Crystal & Symmetry & Functional & Result \\
\hline
lithium borocarbide & F-43m & HSE & unit cell volume (12 atoms) 74.04 Å³ \\
TiSn3S8 & R-3m & PET-OMat-S (machine-learned potential) & unit cell volume (hexagonal axes, 36 atoms) 842.8 Å³ \\
SrCa2ONF & Pnma & HSE & unit cell volume 381.4 Å³; number of atoms in the cell 24 \\
SnSi2O6 & C222 & GGA-PBEsol & unit cell volume (Z = 2) 292.0 Å³ \\
wurtzite magnesium telluride & - & LDA & unit cell volume 130.1 Å³; number of formula units Z 2; volume per atom 32.51 Å³ \\
Sc3MgHf & P21/m & r²SCAN & unit cell volume 236.9 Å³; number of atoms in the cell 10; volume per atom 23.69 Å³ \\
V4C3N & Pm-3m & GGA-PBEsol & unit cell volume (Z = 1) 69.87 Å³ \\
TaZnSi2 & P4/mmm & r2SCAN+rVV10 & unit cell volume (Z = 1) 58.13 Å³ \\
Ti4GaSn & P-6m2 & GGA-PBEsol & unit cell volume (6 atoms) 100.2 Å³; volume per atom 16.70 Å³ \\
InGaS2Te & Cc & optPBE-vdW & unit cell volume 594.2 Å³; number of formula units Z 4 \\
SnGeO4 & P-421m & r²SCAN & unit cell volume 128.4 Å³; number of formula units Z 2 \\
Ni3AgCu4In4 & P3m1 & GGA-PBEsol & unit cell volume (Z = 1) 175.6 Å³ \\
CrNi2Al & Fm-3m & GGA-PBEsol & unit cell volume (16 atoms) 186.9 Å³ \\
ScVO2Cl2 & Pmm2 & rVV10 & unit cell volume 105.1 Å³; number of atoms in the cell 6 \\
Ag5NO4Se & P4/nmm & r²SCAN & unit cell volume (Z = 2) 323.6 Å³; volume per atom 14.71 Å³ \\
Zr3Ti3MnCo2Pd3 & Cmm2 & SevenNet-l3i5 (machine-learned potential) & unit cell volume 388.3 Å³; number of atoms in the cell 24 \\
Be2VO3F3 & I212121 & r²SCAN & unit cell volume 527.8 Å³; number of formula units Z 4 \\
SrSnF6 & R-3m & HSE & unit cell volume (hexagonal axes, Z = 3) 338.6 Å³ \\
TlLaO2 & P63/mmc & HSE & unit cell volume 154.7 Å³; number of formula units Z 2 \\
Fe3Ni12Al & P4/mmm & r²SCAN & unit cell volume 174.1 Å³; number of atoms in the cell 16 \\
NaBaBiWO6 & F-43m & r²SCAN & unit cell volume (40 atoms) 606.4 Å³ \\
bcc tungsten & - & r²SCAN & unit cell volume 31.81 Å³; number of atoms in the cell 2; volume per atom 15.90 Å³ \\
Fe4SbAs & Imma & HSE03 & unit cell volume 379.1 Å³; number of formula units Z 4; volume per atom 15.80 Å³ \\
Mg3InN & Pm-3m & r²SCAN & unit cell volume (5 atoms) 82.85 Å³; volume per atom 16.57 Å³ \\